DFT results

crystal, symmetry, functional, remark, result
1T-NbTe₂, "P3̄m1, no. 164", rev-vdW-DF2, -, total moment μ_tot 0.00 μB per formula unit
F₈MgPd₂, "C2/m, no. 12", DFT (r2SCAN), -, total moment μ_tot 0.00 μB per formula unit
BaCrNbO₆Sr, "F4̄3m, no. 216", WC, not the ground state, total spin moment 3.0 μB/formula unit
tetragonal CoRh₂Sb, -, PBEsol+SOC, -, total magnetic moment 2.04 μB per formula unit
Ni₄O₈Rb, "P2₁/m, no. 11", r²SCAN+rVV10, the magnetic order is undecided, total magnetic moment per formula unit 1.00 μB
Al₂S₄Zn, "P3̄m1, no. 164", r²SCAN+D4, -, net magnetic moment 0.00 μB per formula unit
ScF3, Pnma, DFT (r2SCAN), -, magnetic moment 0.00 μB/formula unit
AuHg₂Sn, "Cmce, no. 64", r²SCAN+rVV10, -, total magnetic moment 0.00 μB/formula unit
Mg3Ti4N7, R3, DFT (r2SCAN), -, magnetic moment 0.00 μB/formula unit
HfMnO₈V₂, "I4̄m2, no. 119", r²SCAN+U, -, total moment μ_tot 0.00 μB per formula unit
L12 Pt3Fe, Pm-3m, DFT (r2SCAN), not the ground state, magnetic moment 4.77 μB per formula unit
BaCrNiO₅Y, "P4mm, no. 99", vdW-DF, another spin order may be lower, total magnetic moment 2.59 μB/formula unit
CrVO4-type O₄PTl, -, r²SCAN+rVV10, -, total spin moment per formula unit 0.00 μB
CoMnNi₃Pd₃, "P4̄m2, no. 115", DFT-LDA, another spin order may be lower, magnetic moment 8.30 μB/formula unit
GePrZn, "P6₃/mmc, no. 194", DFT (r2SCAN), 4f moments left out, magnetic moment 0.00 μB per formula unit
Ti3OsReO10, P-421m, r²SCAN+U, -, total magnetic moment 0.00 μB per formula unit
Mo₄Si, "Cmmm, no. 65", DFT (r2SCAN), -, net magnetic moment 0.00 μB/formula unit
Co5Ge3, P63/mcm, DFT (r2SCAN), another spin order may be lower, net moment per formula unit 5.25 μB
Eu2TiO4, I4/mmm, DFT (r2SCAN), -, total moment μ_tot 13.91 μB per formula unit
HfLuO₄Rb, "P2/m, no. 10", r²SCAN+rVV10, -, total magnetic moment 0.00 μB/formula unit
HfMoSn2Se8, C2/m, hybrid DFT (HSE06), not the ground state, total magnetic moment per formula unit 1.94 μB
Be₂MgN₂, "P3̄m1, no. 164", hybrid DFT (HSE06), -, magnetic moment per formula unit 0.00 μB
ThZn4, I4/mmm, DFT (PBE), -, net moment per formula unit 0.00 μB
C₃I₁₀Y₈, "C2/m, no. 12", r²SCAN+rVV10, -, net magnetic moment 0.00 μB/formula unit
SeTeZn₂, "Pna2₁, no. 33", r²SCAN+rVV10, -, magnetic moment per formula unit 0.00 μB
SiPN3, Cc, hybrid DFT (HSE06), -, net magnetic moment 0.00 μB/formula unit
GaInP₂, "Pna2₁, no. 33", DFT (r2SCAN), -, magnetic moment 0.00 μB per formula unit
NiPt₈Ru₂, "C2/m, no. 12", DFT (r2SCAN), -, magnetic moment 3.69 μB/formula unit
rhombohedral NaAsF6, R-3, DFT (r2SCAN), -, total magnetic moment 0.00 μB per formula unit
Ru2Co5Ge2Si2, P3m1, WC, another spin order may be lower, magnetic moment 2.22 μB per formula unit
ScPdCu4, F-43m, DFT (r2SCAN), -, total magnetic moment per formula unit 0.00 μB
LaGdGeN2O2, P3m1, DFT (r2SCAN), another spin order may be lower, magnetic moment 7.0 μB per formula unit